Q: What does HISS give for tetragonal Mg2AgAlSe4 in I-42m?
A: The unit cell volume (Z = 2) is 405.9 Å³ and the volume per atom is 25.37 Å³.